DFT results

CaScB$_4$ (P6/mmm, no. 191) was studied in r²SCAN, where its absorptive part of the interband relative permittivity at 0.5 eV equals 1.7, its absorptive part of the interband relative permittivity at 0.75 eV equals 20, its absorptive part of the interband relative permittivity at 1 eV equals 21, its absorptive part of the interband relative permittivity at 1.25 eV equals 9.8, its absorptive part of the interband relative permittivity at 1.5 eV equals 7.3 and its absorptive part of the interband relative permittivity at 2 eV equals 7.0.
LaAgTe2 (P21/c) was studied in r²SCAN+rVV10, where its occupied Te 5s band centre relative to the VBM equals -10.53 eV, its 5p orbital population per Te atom (occupied states) equals 4.6 and its occupied Te 5p band centre relative to the VBM equals -2.03 eV.